DFT results

r2SCAN gives Au2 Ca1 O4 in I4_1/a a percent change of axes for 1 percent of volume (a) of 0.39 and a percent change of axes for 1 percent of volume (c) of 0.21.
r2SCAN gives Ca2 In1 N1 in Cmcm a percent change of axes for 1 percent of volume (a) of 0.30, a percent change of axes for 1 percent of volume (b) of 0.47 and a percent change of axes for 1 percent of volume (c) of 0.22.
r2SCAN+rVV10 predicts that La1 Pd1 Sb1 in P6_3/mmc has a percent change of axes for 1 percent of volume (a) of 0.20 and a percent change of axes for 1 percent of volume (c) of 0.60.
r2SCAN gives Ag1 Ba3 O6 Sb1 in R-3c a percent change of axes for 1 percent of volume (a) of 0.35 and a percent change of axes for 1 percent of volume (c) of 0.30.
r2SCAN+rVV10 predicts that ZrS3 (zirconium trisulfide) in P2_1/m has a percent change of axes for 1 percent of volume (a) of 0.24, a percent change of axes for 1 percent of volume (b) of 0.12 and a percent change of axes for 1 percent of volume (c) of 0.65.
r2SCAN+rVV10 gives As3 Cd4 K1 in R-3m a percent change of axes for 1 percent of volume (a) of 0.23 and a percent change of axes for 1 percent of volume (c) of 0.55.
r2SCAN+U gives LTO La2NiO4 a percent change of axes for 1 percent of volume (a) of 0.32, a percent change of axes for 1 percent of volume (b) of 0.21 and a percent change of axes for 1 percent of volume (c) of 0.47.
r2SCAN+rVV10 gives CuC2N3 in Cmcm a percent change of axes for 1 percent of volume (a) of 0.52, a percent change of axes for 1 percent of volume (b) of 0.38 and a percent change of axes for 1 percent of volume (c) of 0.10.
r2SCAN+U predicts that Ir1 Ni1 O6 Sr3 in R-3c has a percent change of axes for 1 percent of volume (a) of 0.35 and a percent change of axes for 1 percent of volume (c) of 0.30.
r2SCAN+U predicts that Ba2 O13 Ti6 in C2/m has a percent change of axes for 1 percent of volume (a) of 0.56, a percent change of axes for 1 percent of volume (b) of 0.19 and a percent change of axes for 1 percent of volume (c) of 0.28.
r2SCAN gives Cu6 P2 Sr1 in P4/mmm (remark: In frozen waves, with the same functional and other k-points, the mode nearest to the one at 267 cm⁻¹ lies at 254, so that frequency is doubtful) a percent change of axes for 1 percent of volume (a) of 0.31 and a percent change of axes for 1 percent of volume (c) of 0.38.
r2SCAN+U gives orthorhombic YTiO3 a percent change of axes for 1 percent of volume (a) of 0.17, a percent change of axes for 1 percent of volume (b) of 0.45 and a percent change of axes for 1 percent of volume (c) of 0.38.
r2SCAN gives Ba1 Mo3 Se3 in P6_3/m a percent change of axes for 1 percent of volume (a) of 0.44 and a percent change of axes for 1 percent of volume (c) of 0.13.
r2SCAN predicts that alpha-gadolinium molybdate has a percent change of axes for 1 percent of volume (a) of 0.45, a percent change of axes for 1 percent of volume (b) of 0.44 and a percent change of axes for 1 percent of volume (c) of 0.15.
r2SCAN predicts that X1 phase YSO has a percent change of axes for 1 percent of volume (a) of 0.39, a percent change of axes for 1 percent of volume (b) of 0.25 and a percent change of axes for 1 percent of volume (c) of 0.33.
r2SCAN predicts that double perovskite Ca2AlNbO6 has a percent change of axes for 1 percent of volume (a) of 0.32, a percent change of axes for 1 percent of volume (b) of 0.34 and a percent change of axes for 1 percent of volume (c) of 0.34.